Computed values

According to r²SCAN with HSE06 band edges, vanadium replacing Li in LiInMo3O8 [P3m1, #156] (remark: further charges may be stable) has a (2+/3+) charge transition level above the VBM of 0.30 eV, a (2+/3+) charge transition level below the CBM of 2.38 eV, a (+/2+) charge transition level above the VBM of 1.22 eV and a (+/2+) charge transition level below the CBM of 1.46 eV.

At the DFT (r2SCAN) level, Bi3ZrIr4O14 [R-3m] shows an elastic shear modulus of 97 GPa.

At the DFT (r2SCAN) level, Pd3AuSn2 [Pmc2_1, #26] shows a R at λ = 450 nm of 47 %, a R at λ = 550 nm of 53 %, a R at λ = 633 nm of 59 % and a R at λ = 650 nm of 60 %.

According to DFT (r2SCAN), Fe2NiGe2 [Pmma, #51] has a ρλ along the worst axis of 23.9 ×10⁻¹⁶ Ω m².

At the r²SCAN+rVV10 level, K3BiPu3Se8 [R-3m, #166] shows a largest sphere-integrated spin magnetisation of 4.66 Bohr magnetons.

According to r²SCAN+rVV10, TlAlTe2 [I4/mcm] has a minimum aluminum–tellurium bond distance d_min of 2.64 angstrom and a nearest-neighbour Tl–Tl distance of 3.41 angstrom.

At the r²SCAN+rVV10 with HSE06 band edges level, V_Nb in AgCu2NbSe4 [P-42m, #111] (at the chemical potential limit most favorable to the defect) shows an energy of formation for net charge -4 with the electron chemical potential at the VBM of 9.71 eV.

At the DFT (LDA) level, Ti5Cr [P-62m, #189] shows a D(E) averaged from about 0.4 eV below to about 0.4 eV above E_F of 1.637 states/eV per atom, a degree of spin polarisation around E_F of 12.68 % and a largest local spin magnetic moment μ_spin of 1.621 Bohr magnetons.

At the r²SCAN+rVV10 level, KTlPbSe2 [C2/m, #12] shows a centroid of the occupied Pb 6s PDOS (E_VBM = 0) of -7.69 eV, a 6p orbital population per Pb atom (occupied states) of 1.7, a 4p orbital population per Se atom (occupied states) of 4.7 and a centroid of the occupied Se 4p PDOS (E_VBM = 0) of -2.16 eV.

According to r²SCAN and HSE06, Gd2SiO5 [C2/c, #15] has an electronic dielectric constant of 3.28, an ionic contribution to the dielectric constant of 8.74, a refractive index of 1.81, a birefringence of 0.034, a reflectivity below the band gap of 0.083 and an α_el of 11.5 Å³ per formula unit. Experiment gives Gd2SiO5 (P21/c) a refractive index of 1.85 (emission peak 430 nm).

At the G0W0 with the Bethe-Salpeter equation (from r²SCAN) level, α-NbO2 [I4_1/a, #88] shows a lowest G₀W₀-BSE excitation energy at Q = 0 of 1.13 eV and a calculated binding energy of the exciton associated with the optical gap of 0.26 eV.

According to hybrid DFT (HSE06), LaCoInGaBi [P1, #1] (remark: doubtful: it includes the strain energy of another functional's geometry) has a ΔE_f of -0.29 eV atom⁻¹.

At the hybrid DFT (HSE06) level, Ba2LaMoO6 [C2/m] shows a calculated smallest direct band-gap energy E_g,dir of 1.43 eV.

At the DFT (r2SCAN) level, YSc2Mg12Si [P2_1/m, #11] shows a ΔE_f of -0.09 eV atom⁻¹.

According to DFT (r2SCAN), Cr4InGeN2 [P-6m2, #187] has a dip position in the reflection spectrum of 400 nm and a reflectance at the dip minimum of 47 %.

According to DFT (r2SCAN), Nb3CoAl2C [Fd-3m] has a V/N of 13.9 Å³/atom.

At the DFT (r2SCAN) level, Ir2Si [Pnma, #62] shows a V/N of 13.4 Å³/atom.

At the DFT (r2SCAN) level, Tm(HCO2)3 [R3m, #160] shows a longitudinal e_max of 0.33 C/m2, a largest longitudinal piezoelectric modulus d of 4.3 pC/N, a maximum shear piezoelectric coefficient d of 8.5 pC/N, a hydrostatic charge coefficient d_h (absolute value) of 1.5 pC/N, a maximum longitudinal piezoelectric voltage coefficient g_33* of 61.7 mV m/N and a maximum thickness-mode electromechanical coupling coefficient k_t² of 1.1 %.

At the DFT (r2SCAN) level, Nb_Hf in amorphous Hf33.33O66.67 (average over sites, Fermi level at the valence band maximum, μ_Nb from bcc Nb and μ_Hf from hcp Hf) (remark: the same calculation in HSE06 failed its lab check; a learned potential made the glass) shows a ΔH_f of the defect, charge state +1 of 0.29 eV, a ΔH_f of the defect, charge state 0 of 3.35 eV and a ΔH_f of the defect, charge state -1 of 7.09 eV.

At the DFT (r2SCAN) level, Ti3CN2 [Immm, #71] shows a bulk modulus B of 286 GPa.

At the HSE06 with spin–orbit coupling level, free carriers (electrons) in PdGeS [Pca2_1, #29] shows a maximum power factor divided by relaxation time at 300 K of 6.5 ×10¹⁰ W/(m K² s), a maximum power factor divided by relaxation time at 600 K of 23 ×10¹⁰ W/(m K² s) and a maximum power factor divided by relaxation time at 900 K of 47 ×10¹⁰ W/(m K² s).

According to r²SCAN+rVV10, Cr(110) on CaZrO3(001) (orthorhombic perovskite structure) has a separation between the metal and substrate slabs of 1.45 angstrom.

According to DFT (r2SCAN), the (131) surface plane of SrNi5As3 [Cmcm, #63] (spin-unpolarized) has a surface energy γ of 1.23 J m-2.

According to DFT (r2SCAN), Ta4CTe5 [C2/m, #12] has a C_abs/V of a small sphere in water (400–700 nm) of 13 μm²/μm³ and a C_abs/V of a small sphere in water (700–1350 nm) of 6.1 μm²/μm³.

According to DFT (r2SCAN), Sc2MnNi3 [R-3m, #166] has a density of 6.26 g cm⁻³, a decomposition energy (negative if stable) of -13 meV atom⁻¹, a cohesive energy of 4.64 eV atom⁻¹ and a D(E_F) of 0.73 per eV per atom.

At the r²SCAN+rVV10 level, ordered NbSe0.5S1.5 [R-3m, #166] shows a Nb 4d projected DOS at the Fermi level (states/eV per Nb atom) of 1.19, a Se 4p projected DOS at the Fermi level (states/eV per Se atom) of 0.23 and a S 3p projected DOS at the Fermi level (states/eV per S atom) of 0.22.

At the r²SCAN+D4 level, SeOF2 [Pca2_1, #29] shows a density of 3.51 g cm⁻³ and a decomposition energy (negative if stable) of -41 meV atom⁻¹.

At the a fit to the RPA's screening (on r²SCAN's bands) level, Cs2UO2(NO3)4 [P21/c] shows a range-separation parameter μ of 1.35 Å⁻¹.

At the DFT (r2SCAN) level, Y3Sc3Ni [C2/m, #12] shows a V/N of 26.1 Å³/atom.

At the r²SCAN+rVV10 level, SnBr2 [Pnma] shows a bulk modulus B of 16 GPa.

At the PBEsol+SOC level, SnSi2 [P3m1, #156] (+3.6% equibiaxial strain in (0001)) shows a calculated bandgap of 0.00 eV.

At the DFT (r2SCAN) level, zinc-blende BePo shows a ΔE_f of -0.13 eV atom⁻¹.